Compound  Symmetry  Method  Result
Na2Pb5Sn  P4/mmm  PBEsol  logarithmic mean energy of the phonons that couple 6.2 meV; London penetration depth without defects 39 nm; coherence length without defects 128 nm; spread of the superconducting gap over the Fermi surface 31 %; product of λ and the phonons' mean square energy 53 meV²
rhombohedral Th2CN  No. 166  PBEsol  logarithmic mean energy of the phonons that couple 26.4 meV; London penetration depth without defects 52 nm; coherence length without defects 265 nm; spread of the superconducting gap over the Fermi surface 37 %; product of λ and the phonons' mean square energy 516 meV²
tetragonal Zr2Nb3Se  No. 129  r2SCAN  logarithmic mean energy of the phonons that couple 11.6 meV; London penetration depth without defects in r2SCAN 69 nm; coherence length without defects in r2SCAN 16 nm; spread of the superconducting gap over the Fermi surface in r2SCAN 35 %; product of λ and the phonons' mean square energy in r2SCAN 266 meV²
CoCuSi4  R-3m  PBEsol  logarithmic mean energy of the phonons that couple 15.1 meV; London penetration depth without defects 40 nm; coherence length without defects 2089 nm; product of λ and the phonons' mean square energy 236 meV²
cubic RuPdAl2  No. 225  PBEsol  logarithmic mean energy of the phonons that couple 19.7 meV; product of λ and the phonons' mean square energy 123 meV²
hcp TcH  -  PBEsol  logarithmic mean energy of the phonons that couple 27.4 meV; London penetration depth without defects 33 nm; coherence length without defects 1637 nm; product of λ and the phonons' mean square energy 590 meV²
rhombohedral TaAs2S2  No. 160  PBEsol  logarithmic mean energy of the phonons that couple 13.2 meV; London penetration depth without defects 80 nm; coherence length without defects 56 nm; spread of the superconducting gap over the Fermi surface 129 %; product of λ and the phonons' mean square energy 309 meV²
rhombohedral Sc2ON  No. 166  PBEsol  logarithmic mean energy of the phonons that couple 44.3 meV; London penetration depth without defects 39 nm; coherence length without defects 5018 nm; product of λ and the phonons' mean square energy 764 meV²